Simulation summary

Calculations on the W-Rh-Pt compound WRh5Pt6 (Immm) with r2SCAN yield a N(E_F) of 1.18 per eV per atom.
With r2SCAN, we obtain for the Sr-Ag-Ga compound Sr3Ag9Ga2 (Immm) a N(E_F) of 0.40 per eV per atom.
Calculations on CrP2O7 (C2) with r²SCAN+U yield a N(E_F) of 0.068 per eV per atom.
Calculations on the Ca-Rh-Ga compound Ca3Rh2Ga4 (C2/m) with r2SCAN yield a N(E_F) of 0.39 per eV per atom.
With r2SCAN, we obtain for NiCuZnAl (P4mm) a N(E_F) of 0.32 per eV per atom.
Calculations on NdYbSe3 (neodymium ytterbium selenide) (Cmcm) with r²SCAN+rVV10 yield a N(E_F) of 0.31 per eV per atom.
With r2SCAN, we obtain for the Mg-Ir-Zn compound MgIrZn4 (P6/mmm) a N(E_F) of 0.22 per eV per atom.
Calculations on MnPd4Au4 (I4/mmm) with r2SCAN yield a N(E_F) of 0.32 per eV per atom.